Task: estimate the r2SCAN+U result for K2NiRh2O6 (space group C2/m).
Answer: average volume per atom 13.3 Å3/atom

Q: What does r2SCAN+rVV10 give for Ba4Bi5Sn2 (space group P2/m, #10)?
A: The average volume per atom is 37.5 Å3/atom.

Q: What does DFT-r2SCAN give for As4CaNiPdSr (space group P1, #1) (-0.5% uniaxial deformation along [100])?
A: The average volume per atom is 20.4 Å3/atom.

Task: estimate the vdW-DF-cx result for CoO2Pt delafossite.
Answer: average volume per atom 10.2 Å3/atom

Task: estimate the HISS+SOC result for AuBr2Cl2K2 (space group Cmmm, #65) (-1.5% isotropic strain within the (001) plane).
Answer: average volume per atom 31.5 Å3/atom

Q: What does HSEsol give for Fe2I2O4Sr3 (space group I4/mmm, #139)?
A: The average volume per atom is 19.3 Å3/atom.

Q: What does MACE-MPA-0+D3(BJ) (machine-learned potential) give for In6AlP5Sb2 (space group R3m) (-2.4% biaxial strain in the (0001) plane)?
A: The average volume per atom is 26.5 Å3/atom.

Task: estimate the r2SCAN+rVV10 result for Ac2Na3NdSe6 (space group C2/m, #12).
Answer: average volume per atom 29.0 Å3/atom

Q: What does DFT-PBEsol give for Mg2SnSiN4 (space group I-42m) (-0.5% uniaxial strain along [001])?
A: The average volume per atom is 12.1 Å3/atom.

Task: estimate the HSEsol result for Sc2AlN3 (space group P-3m1).
Answer: average volume per atom 10.1 Å3/atom

Q: What does SCAN+rVV10 give for Hf2TiSSe5 (space group Cm) (at 3 GPa)?
A: The average volume per atom is 22.0 Å3/atom.

Task: estimate the r2SCAN+D3(BJ)-ATM result for CdIn2O6Zn2 (space group R3m, #160) (-1.5% isotropic strain within the (11-20) plane).
Answer: average volume per atom 13.2 Å3/atom